Within HSE06, the Ba_{K} defect in K3VO3S (P21/m) (at (0.26, 0.25, 0.5) on a 2e lattice site) (remark: further charges may be stable) is found to have a (0/+) charge transition level above the VBM of 3.52 eV and a (0/+) charge transition level below the CBM of 0.81 eV.
The Cl_{O} defect in amorphous Al3NO3 (site-averaged) was studied in r²SCAN (remark: the same calculation in HSE06 failed its lab check in oxides; a learned potential made the glass), where its (0/+) charge transition level above the VBM equals 3.66 eV, its (-/0) charge transition level above the VBM equals 3.52 eV and its (-/+) charge transition level above the VBM equals 3.59 eV.
Within DD-RSH-CAM, the Al_{Sn} defect in stannic selenite (P21/c) (remark: further charges may be stable) is found to have a (-/0) charge transition level above the VBM of 1.64 eV and a (-/0) charge transition level below the CBM of 5.10 eV.
Substitutional Dy on the Ge site in GeSeS (P2₁/c, monoclinic) was studied in HSE06 (remark: further charges may be stable; 4f levels left out), where its (+/3+) charge transition level above the VBM equals 0.08 eV, its (+/3+) charge transition level below the CBM equals 2.53 eV, its (-/+) charge transition level above the VBM equals 1.01 eV and its (-/+) charge transition level below the CBM equals 1.60 eV.
Within r2SCAN+rVV10 with HSE06 band edges, Mo vacancy in 2H-MoS2 (P63/mmc) (remark: The perfect crystal gains by a distortion that a defect or a carrier set off in another calculation, so it is probably unstable at 0 K, and these numbers are for the undistorted form) is found to have a (3-/2-) charge transition level above the VBM of 1.43 eV and a (3-/2-) charge transition level below the CBM of 0.01 eV.
The C_{O} defect in stannous hydrogen phosphate (P21/c) (at (0.49, 0.08, 0.77) on a 4e lattice site) was studied in HSE06, where its (0/2+) charge transition level above the VBM equals 0.54 eV, its (0/2+) charge transition level below the CBM equals 3.91 eV, its (2-/0) charge transition level above the VBM equals 1.91 eV and its (2-/0) charge transition level below the CBM equals 2.54 eV.
Within r2SCAN with HSE06 band edges, the V_{Hf} defect in Hf3O3N2 (Cmcm) (4c site (0, 0.19, 0.25)) is found to have a (+/2+) charge transition level above the VBM of 1.50 eV, a (+/2+) charge transition level below the CBM of 3.07 eV, a (0/+) charge transition level above the VBM of 1.87 eV, a (0/+) charge transition level below the CBM of 2.71 eV, a (4-/0) charge transition level above the VBM of 2.17 eV and a (4-/0) charge transition level below the CBM of 2.41 eV.
The S_{As} defect in barium arsenide (Ba3As14) (P21/c) (at (0.39, 0.56, 0.82) on a 4e lattice site) was studied in HSE06, where its (0/+) charge transition level above the VBM equals 1.10 eV, its (0/+) charge transition level below the CBM equals 0.65 eV, its (-/0) charge transition level above the VBM equals 1.39 eV and its (-/0) charge transition level below the CBM equals 0.37 eV.
The V_{O} defect in gallium(II) oxide (P41212) was studied in DD-RSH-CAM, where its (0/2+) charge transition level above the VBM equals 2.36 eV, its (0/2+) charge transition level below the CBM equals 3.73 eV, its (-/0) charge transition level above the VBM equals 4.89 eV, its (-/0) charge transition level below the CBM equals 1.21 eV, its (2-/-) charge transition level above the VBM equals 5.31 eV and its (2-/-) charge transition level below the CBM equals 0.79 eV.
Within HSE06, the P_{i} defect in cesium rubidium indium phosphide (Cs2RbInP2) (Ibam) is found to have a (+/2+) charge transition level above the VBM of 0.10 eV, a (+/2+) charge transition level below the CBM of 1.46 eV, a (0/+) charge transition level above the VBM of 0.48 eV, a (0/+) charge transition level below the CBM of 1.08 eV, a (-/0) charge transition level above the VBM of 1.21 eV and a (-/0) charge transition level below the CBM of 0.34 eV.
Within r2SCAN with HSE06 band edges, the Cr_{Mg} defect in MgZnSeS (R3m) is found to have a (0/+) charge transition level above the VBM of 0.91 eV, a (0/+) charge transition level below the CBM of 2.11 eV, a (-/0) charge transition level above the VBM of 2.33 eV and a (-/0) charge transition level below the CBM of 0.70 eV.
Fe on Bi's site in ε-Bi2O3 (Pccn) was studied in r2SCAN with HSE06 band edges, where its (+/2+) charge transition level above the VBM equals 0.85 eV, its (+/2+) charge transition level below the CBM equals 2.42 eV, its (0/+) charge transition level above the VBM equals 1.26 eV, its (0/+) charge transition level below the CBM equals 2.01 eV and its (-/0) charge transition level above the VBM equals 2.26 eV.
Within HSE06, Sn vacancy in Ba2Sn (Pnma) (remark: further charges may be stable) is found to have a (+/2+) charge transition level above the VBM of 0.34 eV, a (+/2+) charge transition level below the CBM of 0.02 eV, a (0/+) charge transition level above the VBM of 0.36 eV and a (0/+) charge transition level below the CBM of 0.00 eV.
La on Ba's site in BaAg2SnSeS3 (P1) was studied in r2SCAN+rVV10 with HSE06 band edges (remark: further charges may be stable), where its (-/+) charge transition level above the VBM equals 0.81 eV and its (-/+) charge transition level below the CBM equals 0.40 eV.
N on Se's site in AgMg2InSe4 (I-42m) was studied in HSE06 (remark: further charges may be stable), where its (0/+) charge transition level above the VBM equals 0.24 eV, its (0/+) charge transition level below the CBM equals 1.97 eV, its (-/0) charge transition level above the VBM equals 0.46 eV and its (-/0) charge transition level below the CBM equals 1.76 eV.
Within HSE06, the H_{i} defect in CaSi(BO3)2 (R-3) is found to have a (-/+) charge transition level above the VBM of 4.36 eV and a (-/+) charge transition level below the CBM of 3.49 eV.
The S_{O} defect in monoclinic gallia was studied in HSE06 (remark: S_O(+4) may not be converged; the host may rearrange around S_O(+4)), where its (2+/4+) charge transition level above the VBM equals 1.18 eV and its (2+/4+) charge transition level below the CBM equals 3.00 eV.
O vacancy in wurtzite ZnO (P63mc) was studied in PBE0, where its (0/2+) charge transition level above the VBM equals 2.00 eV.
The V_{O} defect in C14H13N5O5 (P-1) (crystallographic site 2i, (x, y, z) = (0.38, 0.73, 0.93)) was studied in HSE06, where its (0/+) charge transition level above the VBM equals 0.02 eV and its (0/+) charge transition level below the CBM equals 2.55 eV.
C on P's site in In4AsP3 (Amm2) (site 4d at 0 0.25 0.62) was studied in HSE06, where its (-/0) charge transition level above the VBM equals 0.02 eV and its (-/0) charge transition level below the CBM equals 1.08 eV.
Within r2SCAN with HSE06 band edges, Nd on Cu's site in Cu3AsS4 (Pmn21) (site 2a at 0 0.16 0) (remark: further charges may be stable; 4f levels left out) is found to have a (0/2+) charge transition level above the VBM of 0.43 eV and a (0/2+) charge transition level below the CBM of 0.51 eV.
The Cr_{Cd} defect in ordered CdTe0.25Se0.75 (Pmm2) (Wyckoff site 2h, x = 0.5, y = 0.26, z = 0.54) was studied in r2SCAN+rVV10 with HSE06 band edges, where its (0/+) charge transition level above the VBM equals 0.42 eV and its (0/+) charge transition level below the CBM equals 0.86 eV.
Within PBE0, the Al_{Zr}–Al_{Zr} complex in monoclinic zirconium oxide (P21/c) is found to have a (2-/0) charge transition level above the VBM of 2.20 eV.
Cd on S's site in Mg4CdS5 (I-4m2) (site 4f at 0 0.5 0.05) was studied in DD-RSH-CAM, where its (3+/4+) charge transition level above the VBM equals 0.62 eV, its (3+/4+) charge transition level below the CBM equals 4.10 eV, its (2+/3+) charge transition level above the VBM equals 0.96 eV, its (2+/3+) charge transition level below the CBM equals 3.77 eV, its (+/2+) charge transition level above the VBM equals 2.93 eV and its (+/2+) charge transition level below the CBM equals 1.80 eV.
Within r2SCAN+rVV10 with HSE06 band edges, the H_{i} defect in ordered CdSe0.75S0.25 (Pmn21) (remark: further charges may be stable) is found to have a (-/+) charge transition level above the VBM of 1.66 eV and a (-/+) charge transition level below the CBM of 0.07 eV.
The V_{C} defect in Al3BC3 (P63cm) (6c site (0.33, 0, 0.02)) was studied in r2SCAN with HSE06 band edges (remark: further charges may be stable), where its (+/2+) charge transition level above the VBM equals 1.30 eV, its (+/2+) charge transition level below the CBM equals 1.28 eV, its (0/+) charge transition level above the VBM equals 1.80 eV, its (0/+) charge transition level below the CBM equals 0.77 eV, its (-/0) charge transition level above the VBM equals 2.47 eV and its (-/0) charge transition level below the CBM equals 0.10 eV.
The W_{Nb} defect in monoclinic double perovskite Sr2InNbO6 was studied in HSE06, where its (0/+) charge transition level above the VBM equals 3.88 eV, its (0/+) charge transition level below the CBM equals 1.39 eV, its (-/0) charge transition level above the VBM equals 4.56 eV and its (-/0) charge transition level below the CBM equals 0.71 eV.
N on O's site in In2MoO4(TeO3)2 (P21/c) (site 4e at 0.08 0.05 0.33) was studied in HSE06, where its (-/0) charge transition level above the VBM equals 1.46 eV and its (-/0) charge transition level below the CBM equals 2.46 eV.
Within r2SCAN with HSE06 band edges, the V_{Ca} defect in triclinic CaGe2O5 is found to have a (+/2+) charge transition level above the VBM of 0.31 eV, a (+/2+) charge transition level below the CBM of 4.31 eV, a (2-/-) charge transition level above the VBM of 1.64 eV and a (2-/-) charge transition level below the CBM of 2.98 eV.
Within HSE06, the Al_{Zn} defect in ordered Mg0.75Zn0.25O (Cm) (remark: further charges may be stable) is found to have a (0/+) charge transition level above the VBM of 4.21 eV and a (0/+) charge transition level below the CBM of 0.11 eV.
Within DD-RSH-CAM, the Mg_{Ga} defect in α-Ga4GeO8 (crystallographic site 4i, (x, y, z) = (0.24, 0, 0.64)) (remark: further charges may be stable) is found to have a (-/0) charge transition level above the VBM of 2.37 eV and a (-/0) charge transition level below the CBM of 3.58 eV.
Within HSE06, the Te_{i} defect in MgTe2O5 (Pbcn) (remark: further charges may be stable) is found to have a (4-/2-) charge transition level above the VBM of 2.57 eV and a (4-/2-) charge transition level below the CBM of 0.80 eV.